Computed values

rhombohedral GeSi12C (R3m) by r2SCAN -> volume of the unit cell (hexagonal axes, 42 atoms) 794.3 Å³
triclinic Ag4Sn2SeS3Te2 (P1) by r2SCANh -> volume of the unit cell 334.0 Å³, number of atoms in the cell 12
tetragonal CrRh8 (I4/mmm) by MACE-MPA-0 (machine-learned potential) -> volume of the unit cell 251.8 Å³, number of formula units Z 2, volume per atom 13.99 Å³
triclinic Al2Te2BrI (P1) by rev-vdW-DF2 -> volume of the unit cell (6 atoms) 212.9 Å³